According to DFT (PBEsol), ClINa2 (P4/mmm) (remark: doubtful: the cell and its end members may not have kept one structure) has an energy relative to the composition-weighted average of NaCl and NaI in their Fm-3m forms of 62.53 meV/atom.